Calculated properties

Within r2SCAN, Zn₆O(BO₃)₃(OH) (R3c) is found to have a unit cell volume (hexagonal axes, 126 atoms) of 1506 Å³.
Within PBE, NiCu₆ (C2/m) is found to have a unit cell volume of 164.0 Å³ and a number of atoms in the cell of 14.
Within PBE, Al₅Sb₄As (I4̄) is found to have a unit cell volume of 575.7 Å³, a number of atoms in the cell of 20 and a volume per atom of 28.78 Å³.
Within PBEsol, Ga₅N₂Sb₂As (C2) is found to have a unit cell volume (20 atoms) of 380.8 Å³.
Within PBEsol, AgCuIn (P-6m2) is found to have a unit cell volume of 200.0 Å³ and a number of atoms in the cell of 12.
GaTi6N4 (Cmcm) was studied in r2SCAN, where its unit cell volume (44 atoms) equals 497.2 Å³ and its volume per atom equals 11.30 Å³.
Within r2SCAN, BaCN2 (Pnma) is found to have a unit cell volume of 315.0 Å³ and a number of formula units Z of 4.
Sr₃VO₅ (Pnma) was studied in r²SCAN+U, where its unit cell volume equals 553.7 Å³ and its number of formula units Z equals 4.
Within r2SCAN, Hf₆AgC₄S₄ (P2/m) is found to have a unit cell volume (15 atoms) of 241.6 Å³.
Within r2SCAN, CoTiO3 (R-3) is found to have a unit cell volume (hexagonal axes) of 305.7 Å³ and a number of atoms in the cell of 30.
Within r2SCAN, Gd₆OsO₁₂ (R3̄) is found to have a unit cell volume (hexagonal axes) of 802.0 Å³ and a number of formula units Z of 3.
Na₂CoGaO₄ (P3̄m1) was studied in SevenNet-0 (machine-learned potential), where its unit cell volume (8 atoms) equals 84.93 Å³.
TiNi₂Cu (Pmmn) was studied in r2SCAN, where its unit cell volume equals 94.32 Å³ and its number of atoms in the cell equals 8.
Within r²SCAN+rVV10, MgTi₂B₂O₂ (R3̄m) is found to have a unit cell volume (hexagonal axes) of 190.1 Å³ and a number of formula units Z of 3.
Pd2PtNi5 (Cmmm) was studied in PBEsol, where its unit cell volume equals 194.5 Å³ and its number of atoms in the cell equals 16.
Within r2SCAN, HfGeO4 (C2/m) is found to have a unit cell volume of 307.1 Å³ and a number of formula units Z of 4.